crystal & symmetry & method & unit cell volume [Å³] & number of atoms in the cell & volume per atom [Å³] \\
\hline
Mg$_2$S$_3$SeZn$_2$ & P3m1 & DFT-PBEsol & 173.2 & 8 & 21.65 \\